Computed values

Hf2TlC (space group P63/mmc, No. 194)
functional: DFT-r2SCAN
remark: without LO-TO splitting
ω_max(Γ): 597 cm⁻¹

Co4Pt3 (space group I4/mmm, No. 139), (101)-oriented surface, film thickness 7.9 Å
functional: DFT-r2SCAN
density of states N(E) averaged over approximately EF ± 0.2 eV: 0.937 states/eV per atom
spin polarization near the Fermi level: -55.13 %
maximum site-projected spin moment: 2.183 μB

Si2ON2 (space group Cmc21), B on N's site
functional: DFT-HSE06
remark: further charges may be stable
luminescence band width at room temperature for capture of an electron by the defect with charge 0: 0.73 eV

delafossite PdCoO2, calcium substituting for cobalt, on 1 of 7 sublattice sites
functional: DFT-HSE06
remark: doubtful
density of states N(E) averaged over approximately EF ± 0.4 eV: 0.077 states/eV per atom

LaMnCuSi2 (space group I-4m2, No. 119)
functional: DFT-r2SCAN
principal EFG component Vzz at the Si site: -2.93 ×10²¹ V/m²
EFG asymmetry (Si): 0.89

ScPd8Ag2 (space group C2/m, No. 12)
functional: DFT-r2SCAN
N(EF): 0.68 per eV per atom

LiDySe2 (space group R-3m, No. 166)
functional: DFT-HSE06
remark: 4f levels left out
theoretical direct band gap: 3.59 eV

TiMn4Sn (space group F-43m, No. 216)
functional: DFT-r2SCAN
color coordinate L*: 82
a*: 3
color parameter b*: 3
CIELAB chroma: 5

Ce3YO (space group Pm-3m, No. 221), 0.5 GPa
functional: AM05
density of states N(E) averaged over approximately EF ± 0.2 eV: 2.406 states/eV per atom

orthorhombic PtF4(010) on a hexagonal MoTe2(0001) substrate
functional: r2SCAN+rVV10 with HSE06 band edges
Ev(PtF4) - Ev(MoTe2): -1.98 eV
Ec(PtF4) - Ec(MoTe2): 0.118 eV

Sr3AlO4F (space group I4/mcm, No. 140)
functional: DFT-r2SCAN
average frequency weighted by the Sr partial VDOS: 142 cm⁻¹
average frequency weighted by the Al partial VDOS: 488 cm⁻¹
average frequency weighted by the O partial VDOS: 381 cm⁻¹
average frequency weighted by the F partial VDOS: 253 cm⁻¹

HfCrRuAl (space group F-43m), +0.8% biaxial strain in the (111) plane
functional: DFT-r2SCAN
maximum site-projected spin moment: 3.218 μB
elastic strain energy: 2.273 meV per atom
half-trace of the in-plane stress tensor (compression negative): 2.901 GPa

Sr2CrF8 (space group C2/m, No. 12)
functional: DFT-HSE06
electronic contribution to the dielectric constant: 2.27
refr. index: 1.51
double refraction: 0.067
reflectance R (hν < Eg): 0.041
electronic dipole polarizability: 11.6 Å³ per formula unit

Pd5SnSe2, 2D sheet
functional: DFT-r2SCAN
unit cell dimension a: 4.030 Å
vertical distance between the top and bottom atoms: 6.869 Å

Sr2Fe3Sb(PO4)6 (space group R3, No. 146)
functional: r2SCAN+U
formation energy from the elements: -2.5 eV per atom

Cs2HgSiTe4 (space group I-42m, No. 121)
functional: r2SCAN+rVV10
magnetic moment per atom: 0.0 μB/atom

Rh2Cu (space group P-3m1, No. 164), (10-10)-oriented surface
functional: DFT-r2SCAN
work function: 4.8 eV

YSc2Pt (space group Immm, No. 71)
functional: DFT-r2SCAN
color coordinate L*: 78
a*: 0.00
color parameter b*: 5
CIELAB chroma: 5

La4Te3S (space group Cmmm)
functional: r2SCAN+rVV10
imaginary part of the interband dielectric function at 3 eV: 3.6
imaginary part of the interband dielectric function at 5 eV: 8.0

Hf4C3O (space group Cmmm, No. 65)
functional: DFT-r2SCAN
theoretical E_gap: 0.0 eV

SrY2S4 (space group Cmcm, No. 63), p-type conduction
functional: HSE06+SOC
maximum PF/τ at 600 K: 15 ×10¹⁰ W/(m K² s)

SrCo2Al9 (space group P6/mmm, No. 191)
functional: DFT-r2SCAN
compression modulus: 91 GPa

Fe3Al (space group Fm-3m)
functional: r2SCAN+DMFT at 600 K with a fixed double counting
minimum of the magnetic-ion character at the VBM and at the CBM (DMFT, 0 if gapless or if the gap is set by a wide band): 0.00 %

RbNaCdSe2 (space group I-4m2, No. 119)
functional: DFT-PBEsol
minimum optical phonon frequency ω_min at the Γ point (imaginary modes negative): 43.78 cm⁻¹